At the r2SCAN with spin–orbit coupling level, mobile electrons in double perovskite Ba2ScTaO6 shows a highest power factor over relaxation time (with a coefficient of at least 100 microvolt per K, 300 K) of 14 ×10¹⁰ W/(m K² s).
At the r²SCAN level, orthorhombic Sr5ZnIn2 (#55) shows a nearest neighbours (Sr–Zn) of 3.17 Å and a nearest neighbours (Sr–In) of 3.51 Å.